formula  symmetry  theory  result
TiWCoAg intermetallic  Pm, #6  PBEsol  cell volume V (8 atoms) 117.0 Å³
BaCaN12  Pm  PBEsol  volume of the unit cell 200.3 Å³; number of formula units Z 1
lithium samarium double tungstate (LiSmW2O8)  P-1, #2  r²SCAN  volume of the unit cell 305.0 Å³; number of atoms in the cell 24; volume per atom 12.71 Å³
Ti6VRh5 intermetallic  Cmmm, #65  PBEsol  volume of the conventional unit cell (24 atoms) 343.8 Å³
TiNb2Sn intermetallic  P42/mmc, #131  PBE  cell volume V 148.6 Å³; number of atoms in the cell 8; volume per atom 18.58 Å³
Ba10As3P3  Amm2  r²SCAN  cell volume V 1180 Å³; number of formula units Z 2
sodium cerium neptunium telluride Na3CeNp2Te6  C2/m, #12  r²SCAN+rVV10  unit cell volume (24 atoms) 791.3 Å³
K2IrF6  P-3m1  PBEsol  cell volume 133.1 Å³; number of formula units Z 1
scandium aluminum tantalum oxide ScAlTa2O8  P1, #1  r²SCAN  volume of the unit cell (Z = 1) 125.4 Å³
Ge2InBiTe5  P-3m1, #164  rev-vdW-DF2  unit cell volume (18 atoms) 547.1 Å³
WSbBi  C2/m  r²SCAN+rVV10  volume of the conventional unit cell (12 atoms) 305.7 Å³
Si3Ge  P-4m2, #115  GFN1-xTB (tight binding)  unit cell volume 90.20 Å³; number of formula units Z 1; volume per atom 22.55 Å³
calcium titanium bromide CaTiBr5  C2/c, #15  PBEsol  cell volume V 842.2 Å³; number of formula units Z 4
AgCoP  P4/nmm  SOGGA  unit cell volume (Z = 2) 79.48 Å³
ordered Cu4Zn0.5Cd0.5O5  R-3m, #166  MACE-MPA-0 (machine-learned potential)  volume of the conventional unit cell (hexagonal axes) 598.3 Å³; number of atoms in the cell 60
In4BN2As3  R3m, #160  PBEsol  conventional cell volume (hexagonal axes, Z = 3) 594.3 Å³
Al6SbP2As3  Cm, #8  PBE  cell volume (24 atoms) 566.1 Å³
InPbTe  R-3m  r²SCAN+rVV10  cell volume (hexagonal axes) 676.3 Å³; number of atoms in the cell 18
LuGe2TaO6  Fm-3m, #225  PBEsol  volume of the unit cell (Z = 4) 537.8 Å³; volume per atom 13.44 Å³
cadmium zinc sulfide CdZnS2  Pna21, #33  Stillinger-Weber (force field)  cell volume 355.1 Å³; number of formula units Z 4
Nb3W3Mn7 intermetallic  R3m, #160  r²SCAN  volume of the unit cell (hexagonal axes, 39 atoms) 565.9 Å³
BaAg2VS4  I222  PBEsol  cell volume V (16 atoms) 359.6 Å³; volume per atom 22.47 Å³
ZrSi5Ge6  P3m1, #156  PBE  volume of the unit cell 278.7 Å³; number of formula units Z 1; volume per atom 23.23 Å³
MnCu4C2S2  P-1, #2  r²SCAN+rVV10  volume of the unit cell 507.2 Å³; number of formula units Z 4